DFT results

RPA+ on HSE06's orbitals predicts that Li migration by the interstitial mechanism in GeO2 (α-quartz, charge +1) (remark: this method missed its lab check) has a [0 0 1] migration barrier of 0.19 eV.
HSE06 gives Ga$_{\mathrm{i}}$ diffusion in AlN (aluminum nitride) (q = +3) a migration barrier in the (0 0 1) plane of 1.45 eV.